First-principles data

compound & space group & functional & C46 [GPa] \\
\hline
Ba$_{8}$PtO$_{2}$ & C2/m, no. 12 & r2SCAN+rVV10 & 0.0 \\
MnRhO4 & P21/c & r2SCAN+U & -51.9 \\